Simulation summary

PBEsol gives hexagonal ZrAl2 (P6/mmm) a volume per atom of 17.7 Å3/atom.

an independent-particle absorption spectrum (r2SCAN, shifted to HSE06's gap) gives rhombohedral GaSi2As (R3m) an ε∞ (IPA) of 10.90, a Δn(ω→0) in the IPA of 0.115, a long-wavelength refractive index (IPA) of 3.30, a spread of the absorption onset energy E_onset between polarisations of 0.74 eV and a calculated absorption onset offset E_onset − Eg of 0.71 eV.

PBE gives L12 ScGa3 (Pm-3m) (-2.25% biaxial strain in the (111) plane, other dimensions held) a density of states N(E) averaged over approximately EF ± 0.2 eV of 0.431 states/eV per atom, a total energy per atom referenced to zero strain of 10.89 meV atom⁻¹ and an average in-plane stress (tensile positive) of -4.435 GPa.

r2SCAN predicts that tetragonal TaTiC2 (P4/mmm) has a density of states N(E) averaged over approximately EF ± 0.2 eV of 0.282 states/eV per atom and an average electron speed at the Fermi level of 7.265 10⁵ m/s.